Task: estimate the r2SCAN with spin–orbit coupling result for negative charge carriers (e⁻) in TlC3H2Se [P-1].
Answer: (S²σ/τ)_max at T = 300 K 10 ×10¹⁰ W/(m K² s), (S²σ/τ)_max at T = 600 K 26 ×10¹⁰ W/(m K² s) and (S²σ/τ)_max at T = 900 K 36 ×10¹⁰ W/(m K² s)

Q: What does DFT (r2SCAN) give for Pd5Pt3 [R-3m]?
A: The average volume of palladium atoms by Bader partitioning is 14.3 Å^3 and the average volume of platinum atoms by Bader partitioning is 16.3 Å^3.

Task: estimate the DFT (r2SCAN) result for TaCoSi [Pnma].
Answer: elastic stiffness C44 168 GPa, elastic stiffness C55 160 GPa and elastic stiffness C66 186 GPa

Q: What does r2SCAN+rVV10 give for glassy SiC:H (25 at.% Si, 61 at.% C and 14 at.% H, 2.290 g/cc) (remark: a learned potential made the glass)?
A: The harmonic vibrational heat capacity per unit mass at 100 K is 0.196 J/g·K, the harmonic vibrational heat capacity per unit mass at 150 K is 0.367 J/g·K, the harmonic vibrational heat capacity per unit mass at 200 K is 0.530 J/g·K, the harmonic vibrational heat capacity per unit mass at 250 K is 0.677 J/g·K, the harmonic vibrational heat capacity per unit mass at 300 K is 0.806 J/g·K and the harmonic vibrational heat capacity per unit mass at 400 K is 1.01 J/g·K.

Task: estimate the DFT (r2SCAN) result for InIr4La2Si3 [P-4m2].
Answer: mean Bader charge on lanthanum atoms 1.63 e, mean Bader charge on iridium atoms -1.49 e, mean Bader charge on indium atoms 0.56 e and mean Bader charge on silicon atoms 0.71 e

Q: What does r2SCAN shifted to the HSE06 gap give for CuPSe3 [P42/mnm]?
A: The long-wavelength index of refraction is 2.86, the ε∞ is 8.21, the 589 nm refractive index is 3.22, the birefringence Δn at long wavelengths is 0.311, the optical anisotropy Δn (589 nm) is 0.362 and the photon energy at which the direct absorption coefficient reaches 1 μm⁻¹ is 1.57 eV.

Task: estimate the r2SCAN+rVV10 result for Bi2CY4 [I4/mmm].
Answer: μ_0M_s 0.054 T and spin polarization P at the Fermi energy 27 %

Q: What does DFT (r2SCAN) give for NaCl-type holmium arsenide?
A: The optical dielectric constant (real part, 633 nm) is 8.0 and the Im(ε) at 633 nm is 11.

Q: What does DFT (r2SCAN) give for Au8Pd2Zn [C2/m]?
A: The density of states at the Fermi energy including spin-orbit interaction is 0.33 per eV per atom.

Task: estimate the r2SCAN+rVV10 with HSE06 band edges result for Pnma CaSnO3 (001) covered by P-4m2 AlInP2 (100) [zincblende (110)].
Answer: VBM of AlInP2 relative to CaSnO3 2.74 eV and CBM of AlInP2 relative to CaSnO3 0.72 eV

Q: What does r2SCAN+U shifted to the HSE06 gap give for Cr2Mn3O24P6V [P1]?
A: The calculated energy difference ΔE (absorption onset minus band gap) is 0.00 eV, the photon energy at which the direct absorption coefficient reaches 10 μm⁻¹ is 1.55 eV, the direct-transition absorption coefficient α(589 nm) is 1.7 per μm and the η_max of an ideal 0.5 μm thick solar cell (direct transitions only) is 30.1 %.

Task: estimate the r2SCAN+U result for Ba2LaO7Ti2 [I4/mmm].
Answer: enthalpy of formation -3.41 eV per atom

Task: estimate the r2SCAN+U result for the (110) surface of CrAsO4 [Pnma] (ending in O (out of 3 O) over 2 O (out of 3 O) and O).
Answer: filled surface-state position with respect to the VB maximum 0.13 eV, onset of empty surface states below the bulk CB edge 0.41 eV and average surface stress (fxx + fyy)/2 (positive in tension) 2.1 N/m

Task: estimate the r2SCAN+rVV10 with HSE06 band edges result for Mg on the Hg site (MgHg) in ordered Mg0.5Hg0.5Se [P-4m2] (in the growth that favours it most).
Answer: E_form at the VBM (q = +2) 0.48 eV and E_form at the VBM (q = 0) -0.05 eV

Task: estimate the optB88-vdW result for Ni substituting for Au (site 1 of 3) in Au5Cu3 [Cmmm] (1 in 20) (remark: doubtful: it includes the strain energy of another functional's geometry).
Answer: ΔE_sub 0.18 eV

Task: estimate the DFT (r2SCAN) result for Hf2NZn [P63/mmc].
Answer: enthalpy of formation -1.04 eV per atom

Q: What does DFT (r2SCAN) give for AuC2LaO6 [C2/c]?
A: The Vzz(La) is -15.0 ×10²¹ V/m², the EFG asymmetry parameter η at the La site is 0.60, the absolute value of the nuclear quadrupole coupling constant of lanthanum is 74.8 MHz, the highest zero-field quadrupole resonance frequency of the La nuclei is 15.4 MHz and the EFG asymmetry parameter η at the C site is 0.32.

Q: What does r2SCAN+rVV10 give for Te3V [Cmcm]?
A: The energy per unit area required to peel a layer from the bulk is 26.4 meV Å⁻², the per-atom exfoliation energy is 99 meV per atom, the monolayer density of states at the Fermi level is 0.34 per eV per atom, the monolayer WF is 4.98 eV and the layer thickness between outermost atomic planes is 4.30 Å.

Q: What does r2SCAN+rVV10 give for triclinic La2O9W2?
A: The bulk elastic modulus is 117 GPa.

Q: What does r2SCAN+rVV10 give for Ag3Cl8Rh [C222]?
A: The Rh–Cl nearest-neighbor distance is 2.34 Å and the Ag–Cl nearest-neighbor distance is 2.45 Å.

Task: estimate the DFT (r2SCAN) result for Ag2AlSc [Fm-3m].
Answer: current spin polarisation (positive for majority spin) 0.00 %, minimum plasma frequency over all directions 4.90 eV, free-carrier plasma frequency along the direction where it is highest 4.90 eV, ρλ product 14.2 10⁻¹⁶ Ω m², (ρλ)_min (best transport axis) 14.2 10⁻¹⁶ Ω m² and ρλ figure of merit along the least favorable axis 14.2 10⁻¹⁶ Ω m²

Q: What does r2SCAN+rVV10 give for C10H8I3N2Sb [P-1]?
A: The electron effective mass at 9° from [1−10] is 1.9 mₑ, the electron effective mass at 29° from [110] is 2.2 mₑ and the conduction-band effective mass at 14° from the normal to the (001) plane is 3.1 mₑ.

Q: What does r2SCAN+U give for Fe2MgO6Sn [R3] (at 300 K)?
A: The median phonon MFP for thermal transport is 78 nm, the median vg (heat carriers) is 3.9 km/s and the median phonon lifetime (heat-carrying modes) is 16 ps.

Task: estimate the r2SCAN+rVV10 result for Na3PtSb2 [Immm].
Answer: Vzz(Sb) 32.3 ×10²¹ V/m², EFG asymmetry parameter η at the Sb site 0.35, absolute value of the nuclear quadrupole coupling constant of antimony 424 MHz and highest zero-field quadrupole resonance frequency of the Sb nuclei 124 MHz

Task: estimate the DFT (PBEsol) result for AlGaMg6Pd2 [Pmm2] (+1% uniaxial strain along [010], other dimensions held).
Answer: D(E) averaged from about 0.2 eV below to about 0.2 eV above EF 0.362 states/eV per atom and uniaxial stress σ (positive in tension) 0.981 GPa

Task: estimate the DFT (r2SCAN) result for CuLa5Ni2 [I4/mcm].
Answer: La 5d partial density of states at the Fermi level per eV per La atom 0.96, La 4f partial density of states at the Fermi level per eV per La atom 0.10, Ni 3d partial density of states at the Fermi level per eV per Ni atom 0.30 and Cu 3d partial density of states at the Fermi level per eV per Cu atom 0.094

Q: What does DFT (r2SCAN) give for Co2PtSi4 [R-3m]?
A: The Co 3d partial density of states at the Fermi level per eV per Co atom is 0.65, the Pt 5d partial density of states at the Fermi level per eV per Pt atom is 0.26 and the Si 3p partial density of states at the Fermi level per eV per Si atom is 0.26.

Q: What does hybrid DFT (HSE06) give for F8SnZr [P42/m]?
A: The calculated minimum vertical gap between the valence and conduction bands is 7.72 eV.

Q: What does hybrid DFT (HSE06) give for a Ru interstitial (Ru_i) in glassy InGaZnO4 (remark: this method failed its lab check; a learned potential made the glass)?
A: The site-to-site standard deviation of the ε(+3/+2) transition level relative to the valence band maximum is 0.28 eV.

Q: What does rVV10+U give for ErPPt [F-43m]?
A: The lowest ω_opt(Γ) (< 0 if imaginary) is 114.4 cm⁻¹.

Task: estimate the DFT (r2SCAN) result for GaMg2Pd2Sc5 [P4/mbm].
Answer: intraband plasma frequency 2.63 eV, rms electron group velocity at EF 2.67 ×10⁵ m/s, ρλ 21.5 ×10⁻¹⁶ Ω m², min. plasma freq. 2.14 eV, ħω_p (max) 3.41 eV and ρλ product along the best axis 15.3 ×10⁻¹⁶ Ω m²

Q: What does r2SCAN with spin–orbit coupling give for FeLaSc2 [P4/mmm]?
A: The orbital moment of Sc for c-axis magnetisation is -0.001 μB and the orbital moment μL of Sc for spins parallel to the a axis is -0.003 μB.